TbCu(SO4)(OH)3 (space group Pnma); r2SCAN and HSE06; total (electronic + ionic) dielectric constant 8